DFT results

According to DFT (r2SCAN), ordered Rb1.5K0.5MgH4 (#164) has a formation energy relative to the convex hull of 42 meV/atom, a cohesive energy (E_coh) of 2.09 eV per atom and a ρ_calc of 2.05 g/cm3. At the DFT (r2SCAN) level, Fr3PaF8 (#139) shows a formation energy relative to the convex hull of 0.0 meV/atom, a ρ_calc of 6.19 g/cm3 and a DFT+SOC formation energy of -3.598 eV per atom. At the r²SCAN+rVV10 level, C12H15ClN4O8 (P-1) shows a formation energy relative to the convex hull of 480 meV/atom, a cohesive energy (E_coh) of 4.50 eV per atom and a ρ_calc of 1.76 g/cm3. At the DFT (r2SCAN) level, Cu2CdSiSe2S2 (Fmm2) shows a formation energy relative to the convex hull of 15 meV/atom, a cohesive energy (E_coh) of 3.61 eV per atom and a ρ_calc of 4.92 g/cm3. According to DFT (r2SCAN), Ca2OBrF (#12) has a formation energy relative to the convex hull of 60 meV/atom, a cohesive energy (E_coh) of 5.05 eV per atom and a ρ_calc of 3.31 g/cm3. At the r²SCAN+rVV10 level, RbYCdCl6 (P-31c) shows a formation energy relative to the convex hull of 32 meV/atom, a cohesive energy (E_coh) of 3.80 eV per atom and a ρ_calc of 2.92 g/cm3. According to r²SCAN+U, CaCoF4 (#140) has a formation energy relative to the convex hull of 46 meV/atom and a ρ_calc of 3.92 g/cm3. At the DFT (r2SCAN) level, Ag6SeSF2 (#1) shows a formation energy relative to the convex hull of 17 meV/atom, a cohesive energy (E_coh) of 2.99 eV per atom and a ρ_calc of 7.07 g/cm3. At the DFT (r2SCAN) level, LiPdF3 (#71) shows a formation energy relative to the convex hull of 66 meV/atom, a cohesive energy (E_coh) of 3.71 eV per atom and a ρ_calc of 4.59 g/cm3. At the DFT (r2SCAN) level, ThB12H12 (#9) shows a formation energy relative to the convex hull of 16 meV/atom, a cohesive energy (E_coh) of 4.54 eV per atom, a ρ_calc of 2.52 g/cm3 and a DFT+SOC formation energy of -0.205 eV per atom. At the r²SCAN+rVV10 level, C16H24Cl4N2Pd (#5) shows a formation energy relative to the convex hull of 103 meV/atom, a cohesive energy (E_coh) of 4.46 eV per atom and a ρ_calc of 1.65 g/cm3. At the r²SCAN+rVV10 level, C12H12CoN10O10S2 (P-1) shows a formation energy relative to the convex hull of 451 meV/atom, a cohesive energy (E_coh) of 4.64 eV per atom and a ρ_calc of 1.94 g/cm3. At the DFT (r2SCAN) level, CuGaSeS (#9) shows a formation energy relative to the convex hull of 5 meV/atom, a cohesive energy (E_coh) of 3.69 eV per atom and a ρ_calc of 5.04 g/cm3. According to r²SCAN+U, Sr3PuO6 (#148) has a formation energy relative to the convex hull of 0.0 meV/atom and a ρ_calc of 5.79 g/cm3. According to r²SCAN+rVV10, K2HoYTe4 (P2/m) (remark: 4f levels left out) has a formation energy relative to the convex hull of 0.0 meV/atom, a ρ_calc of 5.04 g/cm3 and a DFT+SOC formation energy of -1.643 eV per atom. According to DFT (r2SCAN), KBa2AcF8 (I-4m2) has a formation energy relative to the convex hull of 9 meV/atom, a cohesive energy (E_coh) of 5.40 eV per atom, a ρ_calc of 5.02 g/cm3 and a DFT+SOC formation energy of -4.107 eV per atom. At the r²SCAN+rVV10 level, ZrNCl (#166) shows a formation energy relative to the convex hull of 0.0 meV/atom, a cohesive energy (E_coh) of 6.22 eV per atom and a ρ_calc of 4.50 g/cm3. At the r²SCAN+rVV10 level, CuAmCl6 (#12) shows a formation energy relative to the convex hull of 74 meV/atom, a cohesive energy (E_coh) of 3.28 eV per atom, a ρ_calc of 4.27 g/cm3 and a DFT+SOC formation energy of -1.491 eV per atom. At the DFT (r2SCAN) level, CeGdO2S (P3m1) shows a formation energy relative to the convex hull of 10 meV/atom, a cohesive energy (E_coh) of 6.72 eV per atom and a ρ_calc of 6.64 g/cm3. At the r²SCAN+rVV10 level, Rb2BeTiSe4 (#70) shows a formation energy relative to the convex hull of 0.0 meV/atom, a cohesive energy (E_coh) of 3.99 eV per atom and a ρ_calc of 3.83 g/cm3. According to r²SCAN+U, Pb2CoPuO6 (#12) has a formation energy relative to the convex hull of 99 meV/atom, a ρ_calc of 9.65 g/cm3 and a DFT+SOC formation energy of -1.877 eV per atom. According to r²SCAN+U, MnInF3 (#40) has a formation energy relative to the convex hull of 126 meV/atom and a ρ_calc of 4.06 g/cm3. At the DFT (r2SCAN) level, Cs2Pb(OH)6 (#148) shows a formation energy relative to the convex hull of 0.0 meV/atom, a cohesive energy (E_coh) of 3.59 eV per atom, a ρ_calc of 4.78 g/cm3 and a DFT+SOC formation energy of -1.227 eV per atom. At the r²SCAN+U level, Ag5Cu3HP4O16 (#15) shows a formation energy relative to the convex hull of 7 meV/atom and a ρ_calc of 5.35 g/cm3.